Eu2Mo4O15 in P-1, 151Eu Mössbauer spectrum by r2SCAN meta-GGA -> average Mössbauer isomer shift (IS) referenced to EuF3 1.3 mm/s